Computed values

| Crystal | Space group | Method | Refractive index at 589 nm (across c) | Refractive index at 589 nm (along c) |
|---|---|---|---|---|
| Ca4MgTe5 | R-3m | r²SCAN+rVV10 shifted to the HSE06 gap | 2.66 | 2.67 |
| Bi2(SO4)3 (bismuth sulfate) | R-3c | r²SCAN shifted to the HSE06 gap | 1.70 | 1.71 |